- beta-lithium nitride (space group P6<sub>3</sub>/mmc, No. 194): DFT-r2SCAN energy above the convex hull 8 meV/atom, E<sub>coh</sub> per atom 2.82 eV per atom, crystallographic density D<sub>x</sub> 1.72 g/cm3; vs expt.: Li3N (P6/mmm): density 1.28 g/cm³
- monoclinic MgGeSiO<sub>5</sub> (space group C2/c, No. 15): DFT-r2SCAN energy above the convex hull 47 meV/atom, E<sub>coh</sub> per atom 5.61 eV per atom, crystallographic density D<sub>x</sub> 4.00 g/cm3
- monoclinic Bi<sub>2</sub>PrRb<sub>3</sub>Se<sub>6</sub> (space group C2/m, No. 12): r²SCAN+rVV10 (remark: 4f levels left out) energy above the convex hull 1 meV/atom, crystallographic density D<sub>x</sub> 5.57 g/cm3, formation energy with SOC -1.237 eV per atom
- rhombohedral Ta<sub>2</sub>Ba<sub>3</sub>O<sub>8</sub> (space group R-3m, No. 166): DFT-r2SCAN energy above the convex hull 51 meV/atom, E<sub>coh</sub> per atom 6.68 eV per atom, crystallographic density D<sub>x</sub> 6.59 g/cm3, formation energy with SOC -3.232 eV per atom
- triclinic C<sub>18</sub>H<sub>12</sub>FNO<sub>3</sub> (space group P-1, No. 2): r²SCAN+rVV10 energy above the convex hull 281 meV/atom, E<sub>coh</sub> per atom 5.35 eV per atom, crystallographic density D<sub>x</sub> 1.62 g/cm3
- Ag4MgF6 (space group P4/mnc): DFT-r2SCAN energy above the convex hull 75 meV/atom, E<sub>coh</sub> per atom 3.50 eV per atom, crystallographic density D<sub>x</sub> 6.20 g/cm3
- monoclinic NdLaCs<sub>2</sub>Se<sub>4</sub> (space group P2/m, No. 10): r²SCAN+rVV10 (remark: 4f levels left out) energy above the convex hull 2 meV/atom, crystallographic density D<sub>x</sub> 5.14 g/cm3
- C11H12F3NO2 (space group P21): r²SCAN+rVV10 energy above the convex hull 241 meV/atom, E<sub>coh</sub> per atom 4.80 eV per atom, crystallographic density D<sub>x</sub> 1.55 g/cm3